Calculated properties

Compound & Symmetry & Functional & Formation energy per atom [eV atom⁻¹] \\
\hline
AuTlBr$_{3}$ & Cmc2$_{1}$, #36 & HSE06+D3 & -0.4 \\